Formula, Symmetry, Theory, Formation energy [eV atom⁻¹], expt.
LiAsH₆, R3̄, PET-MAD-S 1.6+D3(BJ) (machine-learned potential), 0.31, -
AgFe3Se5, P1, HSE06 hybrid DFT, -0.40, -
Ti2O3, Fddd, r2SCAN meta-GGA, -3.12, Ti2O3 (R-3c): formation enthalpy -1518 kJ/mol (298 K)
TlHCO₂, Pnna, r2SCAN meta-GGA, -0.94, -
Ti2TcAl, Fm-3m, r2SCAN meta-GGA, -0.52, -
WOsSi, Pnma, r2SCAN meta-GGA, -0.16, -
NaLi₂NbS₄, I4̄2m, r2SCAN meta-GGA, -1.32, -
KBa₂Bi₃O₉, P3̄m1, HSE06 hybrid DFT, -1.55, -